First-principles data

Q: What does r2SCAN+rVV10 give for hexagonal Hf5Au3B (P63/mcm)?
A: The net moment per formula unit is 0.00 μB.

Q: What does DFT (r2SCAN) give for SrAg3F6 (Cmmm)?
A: The net moment per formula unit is 0.00 μB.

Task: estimate the DFT (r2SCAN) result for cubic Cu2HfIn (Fm-3m).
Answer: net moment per formula unit 0.00 μB

Q: What does DFT-LDA give for tetragonal LaMnSb2 (P4/nmm)?
A: The net moment per formula unit is 0.00 μB.

Task: estimate the r2SCAN+rVV10 result for rhombohedral PtSnI6 (R-3).
Answer: net moment per formula unit 0.00 μB

Q: What does DFT (r2SCAN) give for WSb6O12 (R-3)?
A: The net moment per formula unit is 0.00 μB.

Q: What does r2SCAN+rVV10 give for rhombohedral Ac2H (R3m)?
A: The net moment per formula unit is 0.50 μB.

Q: What does r2SCAN+rVV10 give for triclinic NaTlB2S6 (P-1)?
A: The net moment per formula unit is 0.00 μB.

Q: What does r2SCAN+rVV10 give for trigonal TlCrTe2 (P-3m1)?
A: The net moment per formula unit is 0.00 μB.

Q: What does r2SCAN+rVV10 give for rhombohedral Sc2Sn3Br12 (R3c)?
A: The net moment per formula unit is 0.00 μB.

Q: What does DFT (r2SCAN) give for monoclinic LiBi4Nb3O14 (C2/c)?
A: The net moment per formula unit is 0.00 μB.

Q: What does DFT (r2SCAN) give for hexagonal CeCu2Zn3 (P6/mmm)?
A: The net moment per formula unit is 0.00 μB.

Q: What does PBEsol+SOC give for tetragonal Pd3NiCu2 (P4/mmm)?
A: The net moment per formula unit is 1.31 μB.

Q: What does DFT (r2SCAN) give for triclinic TiGe15Te8Se8 (P1) (remark: the magnetic order is undecided)?
A: The net moment per formula unit is 2.00 μB.

Q: What does DFT (r2SCAN) give for Mg2Pd3In3 (R-3m)?
A: The net moment per formula unit is 0.00 μB.

Task: estimate the hybrid DFT (HSE06) result for tetragonal LaMgBiO (P4/nmm).
Answer: net moment per formula unit 0.00 μB

Task: estimate the r2SCAN+rVV10 result for monoclinic LaTaN2I2 (P2/m).
Answer: net moment per formula unit 0.00 μB

Task: estimate the DFT (r2SCAN) result for tetragonal GdTi4Fe5 (P4/mmm).
Answer: net moment per formula unit 2.43 μB

Task: estimate the DFT (r2SCAN) result for Li2RuO4 (P4122).
Answer: net moment per formula unit 2.00 μB

Task: estimate the DFT (r2SCAN) result for rhombohedral Zr2CAs (R-3m).
Answer: net moment per formula unit 0.00 μB

Task: estimate the r2SCAN+rVV10 result for orthorhombic BeSiAs2 (Pna21).
Answer: net moment per formula unit 0.00 μB

Task: estimate the HSE12s result for hexagonal InFeO3 (remark: not the ground state).
Answer: net moment per formula unit 5.0 μB

Task: estimate the r2SCAN+rVV10 result for triclinic C12H32CuLi2O18 (P1).
Answer: net moment per formula unit 1.00 μB

Task: estimate the r2SCAN+U result for alpha-sodium cobalt oxide.
Answer: net moment per formula unit 0.00 μB

Q: What does DFT (r2SCAN) give for cubic PmMg16Al12 (I-43m) (remark: 4f moments left out)?
A: The net moment per formula unit is 0.00 μB.

Task: estimate the r2SCAN+rVV10 result for tetragonal Na2CdO2 (I4/mmm).
Answer: net moment per formula unit 0.00 μB

Q: What does r2SCAN+rVV10 give for orthorhombic RaAg2GeS4 (I222)?
A: The net moment per formula unit is 0.00 μB.

Task: estimate the DFT (r2SCAN) result for Ti3Cr3SiP2 (P-62m).
Answer: net moment per formula unit 5.3 μB

Task: estimate the PBEsol+SOC result for rhombohedral AmSb (americium monoantimonide) (R-3m).
Answer: net moment per formula unit 0.00 μB

Q: What does DFT (r2SCAN) give for M-type LuTaO4 (C2/c)?
A: The net moment per formula unit is 0.00 μB.

Q: What does DFT (r2SCAN) give for cubic MgHfIr2 (Fm-3m)?
A: The net moment per formula unit is 0.00 μB.

Task: estimate the DFT (r2SCAN) result for orthorhombic Ce2OSe2 (Ibam).
Answer: net moment per formula unit 2.0 μB